Calculated properties

| formula | symmetry | case | lab value | theory | result |
|---|---|---|---|---|---|
| GePd2Pt2Si | P4mm | superlattice with 1/1 periodicity | - | PET-OMat-S (machine-learned potential) | shear modulus (Hill average) 36.57 GPa; Young's modulus (Hill average) 102.0 GPa; highest zone-centre vibration of the computed cell 411.1 cm⁻¹; Poisson's ratio (Hill average) 0.394; longitudinal speed of sound in a polycrystal 4.121 km/s; transverse speed of sound in a polycrystal 1.722 km/s |
| CdHg2STe2 | I-4m2 | - | - | PET-MAD-S 1.6 (machine-learned potential) | shear modulus (Hill average) 6.91 GPa; Young's modulus (Hill average) 19.69 GPa; elastic constant C11 65.91 GPa; elastic constant C12 25.24 GPa; elastic constant C13 38.14 GPa; elastic constant C33 52.66 GPa |
| BiRh4Zn3 | I4/mmm | - | - | PET-MAD-S 1.6 (machine-learned potential) | shear modulus (Hill average) 62.24 GPa; Young's modulus (Hill average) 165.4 GPa; elastic constant C11 249.7 GPa; elastic constant C12 106.6 GPa; elastic constant C13 123.0 GPa; elastic constant C33 241.2 GPa |
| beta1-trinickel silicide | - | - | Young's modulus = 139.3 GPa | MACE-MPA-0 (machine-learned potential) | shear modulus (Hill average) 96.77 GPa; Young's modulus (Hill average) 251.7 GPa; elastic constant C11 292.1 GPa; elastic constant C12 169.1 GPa; elastic constant C44 131.2 GPa; Poisson's ratio (Hill average) 0.300 |